When C15H15BrN4 [P2_1/m] is calculated with r2SCAN+rVV10, the E_f is -0.04 eV per atom. We ran TM on PbSrSb2O4Cl2 [Amm2] and found that its calculated E_g is 2.76 eV. We ran DFT-r2SCAN on GaAl3BSb5 [R3m] and found that its lowest zone-center optical phonon frequency (negative if imaginary) is 38.01 1/cm. When intermetallic HfTi2Pd2 [I4/mmm] is calculated with DFT-r2SCAN, the unsigned on-site spin magnetic moment (Hf, w/ SOC) is 0.18 μB and the total spin mag. moment incl. SO coupling is 0.26 μB per formula unit. When C12H19NOZn [P-1] is calculated with r2SCAN+rVV10, the mean atomic volume is 8.5 Å3/atom. We ran r2SCAN+U and HSE06 on strontium tantalum vanadium oxide (Sr3Ta2VO9) [P-3m1] and found that its high-frequency relative permittivity is 5.44, its ionic dielectric constant is 26.5, its refractive index (RI) is 2.33, its optical anisotropy Δn is 0.015, its below-gap reflectance is 0.160 and its electronic polarizability is 27.6 Å³ per formula unit. When Gd2SnS5 [Pbam] (at 600 K) is calculated with DFT-r2SCAN, the 50% quantile of the κ_L-weighted phonon frequency distribution for a 100 nm grain size is 68 1/cm and the 90% quantile of the κ_L-weighted phonon frequency distribution for a 100 nm grain size is 187 1/cm. We ran DFT-PBEsol on intermetallic LiMgPtSn [F-43m] (remark: without LO-TO splitting) and found that its highest-frequency Γ mode without LO–TO splitting is 346 1/cm. We ran r2SCAN+rVV10 on R-3m PdCoO2(0001) on Ibam SiS2(100) (remark: this method failed a lab check: work of separation) and found that its W_sep is 2.28 J m-2. We ran r2SCAN shifted to the HSE06 gap on potassium thallium fluoride (K3TlF4) [I4/mmm] and found that its ordinary refractive index at 589 nm is 1.62 and its refractive index along the c axis at 589 nm is 1.60. When ordered ZnS0.2Te0.8 [R3m] (+2.25% shear strain between [11-20] and [0001]) is calculated with DFT-PBEsol (remark: without LO-TO splitting), the highest-frequency Γ mode without LO–TO splitting is 303 1/cm. When CsCl-type AlDy is calculated with DFT-r2SCAN, the reflectivity at 450 nm is 58 %, the reflectivity at 550 nm is 65 %, the reflectivity at 633 nm is 62 % and the reflectivity at 650 nm is 62 %.